Calculated properties

Compound	Space group	Theory	Result
Gd5O4(TeO3)2I3	C2/m	DFT (r2SCAN)	electron DOS effective mass 3.0 m0; 300 K effective density of conduction-band states NC 1.3e+20 cm^-3; energy offset of the next same-spin conduction band 0.01 eV; hole effective mass 2.7 m0; hole density-of-states effective mass 3.8 m0; NV (300 K) 1.9e+20 cm^-3
C12H9BrO	Cc	r2SCAN+rVV10	electron DOS effective mass 2.0 m0; 300 K effective density of conduction-band states NC 7.2e+19 cm^-3; energy distance from the lowest conduction band to the next 0.39 eV; hole effective mass 8.7 m0; hole density-of-states effective mass 13 m0; NV (300 K) 1.1e+21 cm^-3
K2Cu(CO3)2	Fdd2	DFT (r2SCAN)	electron DOS effective mass 7.3 m0; 300 K effective density of conduction-band states NC 4.9e+20 cm^-3; energy offset of the next same-spin conduction band 0.00 eV; spin splitting between the conduction band edges 3.06 eV; hole effective mass 12 m0; hole density-of-states effective mass 12 m0
Fr2ThBr6	Fm-3m	r2SCAN+rVV10	electron DOS effective mass 13 m0; 300 K effective density of conduction-band states NC 1.1e+21 cm^-3; energy distance from the lowest conduction band to the next 0.17 eV; hole effective mass 1.9 m0; hole density-of-states effective mass 7.7 m0; NV (300 K) 5.4e+20 cm^-3
AgCu2PS4	Pmn21	DFT (r2SCAN)	electron DOS effective mass 0.27 m0; 300 K effective density of conduction-band states NC 3.5e+18 cm^-3; energy distance from the lowest conduction band to the next 0.38 eV; hole effective mass 0.83 m0; hole density-of-states effective mass 0.84 m0; NV (300 K) 1.9e+19 cm^-3
Ba2YFeO5	P2_1/c	r2SCAN+U	electron DOS effective mass 17 m0; 300 K effective density of conduction-band states NC 1.8e+21 cm^-3; energy offset of the next same-spin conduction band 0.00 eV; hole effective mass 19 m0; hole density-of-states effective mass 8.7 m0; NV (300 K) 6.5e+20 cm^-3
ErCdNpO6	P4_2nm	DFT (r2SCAN)	electron DOS effective mass 40 m0; 300 K effective density of conduction-band states NC 6.4e+21 cm^-3; energy distance from the lowest conduction band to the next 0.00 eV; hole effective mass 4.1 m0; hole density-of-states effective mass 7.0 m0; NV (300 K) 4.6e+20 cm^-3
NaAl(AsO4)F	C2/c	DFT (r2SCAN)	electron DOS effective mass 0.48 m0; 300 K effective density of conduction-band states NC 8.4e+18 cm^-3; energy distance from the lowest conduction band to the next 1.38 eV; hole effective mass 3.1 m0; hole density-of-states effective mass 3.2 m0; NV (300 K) 1.4e+20 cm^-3
NaAgCa2Br6	R3	r2SCAN+rVV10	electron DOS effective mass 0.38 m0; 300 K effective density of conduction-band states NC 5.9e+18 cm^-3; energy distance from the lowest conduction band to the next 1.25 eV; hole effective mass 7.8 m0; hole density-of-states effective mass 11 m0; NV (300 K) 9.8e+20 cm^-3
PtSnO4	I4_1md	DFT (r2SCAN)	electron DOS effective mass 0.79 m0; 300 K effective density of conduction-band states NC 1.8e+19 cm^-3; energy distance from the lowest conduction band to the next 0.00 eV; hole effective mass 2.8 m0; hole density-of-states effective mass 4.3 m0; NV (300 K) 2.3e+20 cm^-3
CsTlFeBr4	P2_1/m	r2SCAN+U+rVV10	electron DOS effective mass 16 m0; 300 K effective density of conduction-band states NC 1.6e+21 cm^-3; energy offset of the next same-spin conduction band 0.00 eV; hole effective mass 37 m0; hole density-of-states effective mass 12 m0; NV (300 K) 1e+21 cm^-3
C12H6N4O2S	P-1	r2SCAN+rVV10	electron DOS effective mass 2.4 m0; 300 K effective density of conduction-band states NC 9.3e+19 cm^-3; energy distance from the lowest conduction band to the next 0.10 eV; hole effective mass 9.7 m0; hole density-of-states effective mass 5.6 m0; NV (300 K) 3.4e+20 cm^-3
K2(O2)F2	P2_1/c	DFT (r2SCAN)	electron DOS effective mass 6.3 m0; 300 K effective density of conduction-band states NC 4e+20 cm^-3; energy offset of the next same-spin conduction band 0.06 eV; spin splitting between the conduction band edges 4.58 eV; hole effective mass 5.1 m0; hole density-of-states effective mass 14 m0
delafossite PrCuO2	-	DFT (r2SCAN)	electron DOS effective mass 1.5 m0; 300 K effective density of conduction-band states NC 4.7e+19 cm^-3; energy distance from the lowest conduction band to the next 1.49 eV; hole effective mass 2.1 m0; hole density-of-states effective mass 4.7 m0; NV (300 K) 2.5e+20 cm^-3
TiSn(BO3)2	R-3	DFT (r2SCAN)	electron DOS effective mass 12 m0; 300 K effective density of conduction-band states NC 1e+21 cm^-3; energy distance from the lowest conduction band to the next 0.01 eV; hole effective mass 1.3 m0; hole density-of-states effective mass 4.4 m0; NV (300 K) 2.3e+20 cm^-3
RbLaMgS3	Cmcm	r2SCAN+rVV10	electron DOS effective mass 0.90 m0; 300 K effective density of conduction-band states NC 2.2e+19 cm^-3; energy distance from the lowest conduction band to the next 0.24 eV; hole effective mass 2.8 m0; hole density-of-states effective mass 7.5 m0; NV (300 K) 5.2e+20 cm^-3
Dy3NiGaS7	P63	DFT (r2SCAN)	electron DOS effective mass 6.3 m0; 300 K effective density of conduction-band states NC 4e+20 cm^-3; energy offset of the next same-spin conduction band 0.00 eV; hole effective mass 2.3 m0; hole density-of-states effective mass 6.1 m0; NV (300 K) 3.8e+20 cm^-3
C10H16O5	P2_1	r2SCAN+rVV10	electron DOS effective mass 14 m0; 300 K effective density of conduction-band states NC 1.3e+21 cm^-3; energy distance from the lowest conduction band to the next 0.00 eV; hole effective mass 19 m0; hole density-of-states effective mass 12 m0; NV (300 K) 1e+21 cm^-3
Ca6TiO8	Fm-3m	DFT (r2SCAN)	electron DOS effective mass 4.5 m0; 300 K effective density of conduction-band states NC 2.4e+20 cm^-3; energy distance from the lowest conduction band to the next 0.00 eV; hole effective mass 3.2 m0; hole density-of-states effective mass 6.1 m0; NV (300 K) 3.8e+20 cm^-3
Nd3AgSiS7	P6_3	DFT (r2SCAN)	electron DOS effective mass 1.6 m0; 300 K effective density of conduction-band states NC 5.1e+19 cm^-3; energy distance from the lowest conduction band to the next 0.53 eV; hole effective mass 1.5 m0; hole density-of-states effective mass 2.4 m0; NV (300 K) 9.3e+19 cm^-3
SrAg2F6	Cmcm	DFT (r2SCAN)	electron DOS effective mass 24 m0; 300 K effective density of conduction-band states NC 3e+21 cm^-3; energy offset of the next same-spin conduction band 0.00 eV; hole effective mass 15 m0; hole density-of-states effective mass 9.9 m0; NV (300 K) 7.9e+20 cm^-3
NbVO4	Cmm2	r2SCAN+U	electron DOS effective mass 1.4 m0; 300 K effective density of conduction-band states NC 4e+19 cm^-3; energy offset of the next same-spin conduction band 0.30 eV; hole effective mass 3.2 m0; hole density-of-states effective mass 3.1 m0; NV (300 K) 1.4e+20 cm^-3
natisite-type Li2VSiO5	-	r2SCAN+U	electron DOS effective mass 11 m0; 300 K effective density of conduction-band states NC 9.4e+20 cm^-3; energy offset of the next same-spin conduction band 0.00 eV; hole effective mass 44 m0; hole density-of-states effective mass 25 m0; NV (300 K) 3.2e+21 cm^-3
Cs3TiBr6	C2/c	r2SCAN+U+rVV10	electron DOS effective mass 12 m0; 300 K effective density of conduction-band states NC 1e+21 cm^-3; energy offset of the next same-spin conduction band 0.00 eV; spin splitting between the conduction band edges 0.65 eV; hole effective mass 17 m0; hole density-of-states effective mass 5.5 m0
BaMoSbO6	P312	r2SCAN+U	electron DOS effective mass 15 m0; 300 K effective density of conduction-band states NC 1.4e+21 cm^-3; energy offset of the next same-spin conduction band 0.02 eV; hole effective mass 4.3 m0; hole density-of-states effective mass 4.9 m0; NV (300 K) 2.7e+20 cm^-3
C6H4ClN3O4	P21	r2SCAN+rVV10	electron DOS effective mass 12 m0; 300 K effective density of conduction-band states NC 1.1e+21 cm^-3; energy distance from the lowest conduction band to the next 0.00 eV; hole effective mass 5.2 m0; hole density-of-states effective mass 9.2 m0; NV (300 K) 7e+20 cm^-3
Ba2OSe	Pmn2_1	r2SCAN+rVV10	electron DOS effective mass 0.55 m0; 300 K effective density of conduction-band states NC 1e+19 cm^-3; energy distance from the lowest conduction band to the next 0.62 eV; hole effective mass 0.98 m0; hole density-of-states effective mass 2.2 m0; NV (300 K) 8e+19 cm^-3
CuAsO4	I41md	DFT (r2SCAN)	electron DOS effective mass 1.6 m0; 300 K effective density of conduction-band states NC 4.9e+19 cm^-3; energy offset of the next same-spin conduction band 0.35 eV; hole effective mass 2.0 m0; hole density-of-states effective mass 4.4 m0; NV (300 K) 2.3e+20 cm^-3
LiBa2GaSe4	P21/m	r2SCAN+rVV10	electron DOS effective mass 0.46 m0; 300 K effective density of conduction-band states NC 7.9e+18 cm^-3; energy distance from the lowest conduction band to the next 0.17 eV; hole effective mass 0.65 m0; hole density-of-states effective mass 1.2 m0; NV (300 K) 3.4e+19 cm^-3
KTlMg2F6	P4/mmm	DFT (r2SCAN)	electron DOS effective mass 2.4 m0; 300 K effective density of conduction-band states NC 9.4e+19 cm^-3; energy distance from the lowest conduction band to the next 1.50 eV; hole effective mass 1.5 m0; hole density-of-states effective mass 4.7 m0; NV (300 K) 2.5e+20 cm^-3
Ba3Sr5Mo8O24	P222	r2SCAN+U	electron DOS effective mass 5.5 m0; 300 K effective density of conduction-band states NC 3.2e+20 cm^-3; energy offset of the next same-spin conduction band 0.00 eV; hole effective mass 1.6 m0; hole density-of-states effective mass 3.0 m0; NV (300 K) 1.3e+20 cm^-3
Ba2CaTe3	Fddd	r2SCAN+rVV10	electron DOS effective mass 0.94 m0; 300 K effective density of conduction-band states NC 2.3e+19 cm^-3; energy distance from the lowest conduction band to the next 0.00 eV; hole effective mass 0.66 m0; hole density-of-states effective mass 1.0 m0; NV (300 K) 2.6e+19 cm^-3